- Li2ZrN2 in P-3m1, gap: HSE06, wavelength: 589, thickness: 500: r²SCAN with independent particles and HSE06's gap, at 589 nm refractive index at 589 nm (for photon energies below the direct gap) 2.69, birefringence Δn at 589 nm for a photon energy below the direct gap 0.343